First-principles data

Q: What does DFT-r2SCAN give for IrCoY₆ (space group Pmc2₁, #26)?
A: The plasma frequency is 1.44 eV, the rms Fermi velocity is 1.52 ×10⁵ m/s, the resistivity times mean free path is 40.4 ×10⁻¹⁶ Ω m², the lowest plasma frequency is 1.34 eV, the highest plasma frequency is 1.59 eV and the resistivity times mean free path along best axis is 34.5 ×10⁻¹⁶ Ω m².

Q: What does r2SCAN+rVV10 give for SbAs₂ (space group C2/m, #12)?
A: The plasma frequency is 3.31 eV, the rms Fermi velocity is 9.31 ×10⁵ m/s, the resistivity times mean free path is 44.0 ×10⁻¹⁶ Ω m², the lowest plasma frequency is 0.74 eV, the highest plasma frequency is 5.59 eV and the resistivity times mean free path along best axis is 15.7 ×10⁻¹⁶ Ω m².

Task: estimate the DFT-r2SCAN result for AlPtCu₂ (space group F4̄3m, #216).
Answer: plasma frequency 8.38 eV, rms Fermi velocity 10.8 ×10⁵ m/s and resistivity times mean free path 7.56 ×10⁻¹⁶ Ω m²

Q: What does DFT-r2SCAN give for MgCu4Sn-type Ni₄MgLa?
A: The plasma frequency is 3.16 eV, the rms Fermi velocity is 3.02 ×10⁵ m/s, the resistivity times mean free path is 16.4 ×10⁻¹⁶ Ω m² and the spin polarisation of current is -30 %.

Task: estimate the r2SCAN+rVV10 result for NbFeSe₃ (space group P2₁/m, #11).
Answer: plasma frequency 0.87 eV, rms Fermi velocity 2.03 ×10⁵ m/s, resistivity times mean free path 160 ×10⁻¹⁶ Ω m², lowest plasma frequency 0.30 eV, highest plasma frequency 1.43 eV and resistivity times mean free path along best axis 64.5 ×10⁻¹⁶ Ω m²

Task: estimate the DFT-r2SCAN result for Al₃IrRh₂ (space group P4/mmm, #123).
Answer: plasma frequency 4.34 eV, rms Fermi velocity 6.82 ×10⁵ m/s and resistivity times mean free path 20.8 ×10⁻¹⁶ Ω m²

Task: estimate the DFT-r2SCAN result for SnMgSc₄C₂ (space group P6̄m2, #187).
Answer: plasma frequency 3.19 eV, rms Fermi velocity 4.66 ×10⁵ m/s, resistivity times mean free path 29.8 ×10⁻¹⁶ Ω m², lowest plasma frequency 0.48 eV, highest plasma frequency 3.89 eV and resistivity times mean free path along best axis 20.1 ×10⁻¹⁶ Ω m²

Task: estimate the DFT-r2SCAN result for Zr₄N (space group Cmce, #64).
Answer: plasma frequency 2.44 eV, rms Fermi velocity 2.91 ×10⁵ m/s, resistivity times mean free path 25.3 ×10⁻¹⁶ Ω m², lowest plasma frequency 2.30 eV, highest plasma frequency 2.59 eV and resistivity times mean free path along best axis 22.5 ×10⁻¹⁶ Ω m²

Q: What does DFT-r2SCAN give for Al₄Sr₃Si₂ (space group C2/m, #12)?
A: The plasma frequency is 2.80 eV, the rms Fermi velocity is 4.93 ×10⁵ m/s, the resistivity times mean free path is 32.4 ×10⁻¹⁶ Ω m², the lowest plasma frequency is 2.36 eV, the highest plasma frequency is 3.20 eV and the resistivity times mean free path along best axis is 24.4 ×10⁻¹⁶ Ω m².

Task: estimate the DFT-r2SCAN result for La₈S (space group P6̄2m, #189).
Answer: plasma frequency 1.50 eV, rms Fermi velocity 1.62 ×10⁵ m/s, resistivity times mean free path 39.9 ×10⁻¹⁶ Ω m², lowest plasma frequency 1.21 eV, highest plasma frequency 1.95 eV and resistivity times mean free path along best axis 25.3 ×10⁻¹⁶ Ω m²

Task: estimate the DFT-r2SCAN result for AlTaTiC (space group P6̄m2, #187).
Answer: plasma frequency 3.37 eV, rms Fermi velocity 4.37 ×10⁵ m/s, resistivity times mean free path 20.5 ×10⁻¹⁶ Ω m², lowest plasma frequency 2.67 eV, highest plasma frequency 3.68 eV and resistivity times mean free path along best axis 19.2 ×10⁻¹⁶ Ω m²

Task: estimate the DFT-r2SCAN result for PdIrZrHf (space group F4̄3m, #216).
Answer: plasma frequency 5.32 eV, rms Fermi velocity 5.04 ×10⁵ m/s and resistivity times mean free path 8.98 ×10⁻¹⁶ Ω m²

Q: What does DFT-r2SCAN give for Ag3IrCl2F6 (space group C2/m)?
A: The plasma frequency is 0.25 eV, the rms Fermi velocity is 1.05 ×10⁵ m/s, the lowest plasma frequency is 0.17 eV, the highest plasma frequency is 0.33 eV and the resistivity times mean free path along best axis is 701 ×10⁻¹⁶ Ω m².

Task: estimate the DFT-r2SCAN result for AlPd₃Ca (space group Cm, #8).
Answer: plasma frequency 3.85 eV, rms Fermi velocity 6.13 ×10⁵ m/s, resistivity times mean free path 21.2 ×10⁻¹⁶ Ω m², lowest plasma frequency 3.32 eV, highest plasma frequency 4.68 eV and resistivity times mean free path along best axis 15.1 ×10⁻¹⁶ Ω m²

Task: estimate the DFT-r2SCAN result for Ga₄Zn₄La₃ (space group Immm, #71).
Answer: plasma frequency 3.14 eV, rms Fermi velocity 4.12 ×10⁵ m/s, resistivity times mean free path 22.4 ×10⁻¹⁶ Ω m², lowest plasma frequency 2.29 eV, highest plasma frequency 3.70 eV and resistivity times mean free path along best axis 17.8 ×10⁻¹⁶ Ω m²

Q: What does DFT-r2SCAN give for GaCu₅Sc₆ (space group Cmmm, #65)?
A: The plasma frequency is 3.88 eV, the rms Fermi velocity is 4.04 ×10⁵ m/s, the resistivity times mean free path is 14.0 ×10⁻¹⁶ Ω m², the lowest plasma frequency is 3.79 eV, the highest plasma frequency is 3.97 eV and the resistivity times mean free path along best axis is 13.2 ×10⁻¹⁶ Ω m².

Q: What does DFT-r2SCAN give for Ca2Cu2Sn (space group C2/c)?
A: The plasma frequency is 2.31 eV, the rms Fermi velocity is 4.26 ×10⁵ m/s, the resistivity times mean free path is 43.9 ×10⁻¹⁶ Ω m², the lowest plasma frequency is 1.71 eV, the highest plasma frequency is 2.76 eV and the resistivity times mean free path along best axis is 33.6 ×10⁻¹⁶ Ω m².

Q: What does DFT-r2SCAN give for MgCuBaSe₃ (space group Cmcm, #63)?
A: The plasma frequency is 1.87 eV, the rms Fermi velocity is 2.20 ×10⁵ m/s, the resistivity times mean free path is 32.6 ×10⁻¹⁶ Ω m², the lowest plasma frequency is 1.33 eV, the highest plasma frequency is 2.51 eV and the resistivity times mean free path along best axis is 18.4 ×10⁻¹⁶ Ω m².

Q: What does r2SCAN+rVV10 give for In3Sb2 (space group P-3m1)?
A: The plasma frequency is 4.39 eV, the rms Fermi velocity is 8.15 ×10⁵ m/s, the resistivity times mean free path is 22.0 ×10⁻¹⁶ Ω m², the lowest plasma frequency is 3.55 eV, the highest plasma frequency is 4.75 eV and the resistivity times mean free path along best axis is 19.1 ×10⁻¹⁶ Ω m².

Q: What does DFT-r2SCAN give for Pd₁₅MgSb₄ (space group P4/mmm, #123)?
A: The plasma frequency is 2.87 eV, the rms Fermi velocity is 3.54 ×10⁵ m/s, the resistivity times mean free path is 23.3 ×10⁻¹⁶ Ω m², the lowest plasma frequency is 2.20 eV, the highest plasma frequency is 3.16 eV and the resistivity times mean free path along best axis is 19.2 ×10⁻¹⁶ Ω m².

Task: estimate the DFT-r2SCAN result for In₆RhGe₂ (space group P6̄2m, #189).
Answer: plasma frequency 4.95 eV, rms Fermi velocity 7.91 ×10⁵ m/s, resistivity times mean free path 16.9 ×10⁻¹⁶ Ω m², lowest plasma frequency 4.40 eV, highest plasma frequency 5.88 eV and resistivity times mean free path along best axis 12.6 ×10⁻¹⁶ Ω m²

Task: estimate the r2SCAN+rVV10 result for Y₃TeSe₂ (space group P3̄m1, #164).
Answer: plasma frequency 4.52 eV, rms Fermi velocity 6.39 ×10⁵ m/s, resistivity times mean free path 16.3 ×10⁻¹⁶ Ω m², lowest plasma frequency 4.32 eV, highest plasma frequency 4.62 eV and resistivity times mean free path along best axis 15.8 ×10⁻¹⁶ Ω m²

Task: estimate the r2SCAN+rVV10 result for GaAgBa₄ (space group P4/mmm, #123).
Answer: plasma frequency 2.39 eV, rms Fermi velocity 3.67 ×10⁵ m/s, resistivity times mean free path 34.2 ×10⁻¹⁶ Ω m², lowest plasma frequency 0.96 eV, highest plasma frequency 2.85 eV and resistivity times mean free path along best axis 24.4 ×10⁻¹⁶ Ω m²

Task: estimate the DFT-r2SCAN result for Rh₃Y₂Ca₂ (space group R3̄m, #166).
Answer: plasma frequency 3.18 eV, rms Fermi velocity 4.50 ×10⁵ m/s, resistivity times mean free path 23.0 ×10⁻¹⁶ Ω m², lowest plasma frequency 2.82 eV, highest plasma frequency 3.34 eV and resistivity times mean free path along best axis 21.1 ×10⁻¹⁶ Ω m²